DFT results

Pb₂SnMgTe₄ (No. 12) was studied in SevenNet-l3i5 (machine-learned potential), where its cell volume V equals 523.6 Å³ and its number of atoms in the cell equals 16.
Bi2FeAlO6 (Fm-3m) was studied in DFT-PBEsol, where its cell volume V equals 424.5 Å³, its number of atoms in the cell equals 40 and its volume per atom equals 10.61 Å³.
W₅TiAl₂ (No. 115) was studied in PET-OMAD-S (machine-learned potential), where its cell volume V equals 121.8 Å³ and its number of atoms in the cell equals 8.
Within r2SCAN+U, Ba2NiRhO6 (R-3m) is found to have a cell volume V (hexagonal axes) of 805.2 Å³, a number of formula units Z of 6 and a volume per atom of 13.42 Å³.
SnSi₄Ge₂C₃ (No. 8) was studied in HISS, where its cell volume V equals 296.4 Å³ and its number of formula units Z equals 2.
Within SevenNet-l3i5 (machine-learned potential), ordered Cd₀.₇₅Hg₀.₂₅Te₀.₂₅S₀.₇₅ (No. 8) is found to have a cell volume V (16 atoms) of 459.7 Å³.
SnC₃Si₆ (No. 8) was studied in DFT (r2SCAN), where its cell volume V (20 atoms) equals 303.0 Å³.
Cr₆PdPtN₂ (No. 225) was studied in DFT (r2SCAN), where its cell volume V (40 atoms) equals 441.2 Å³.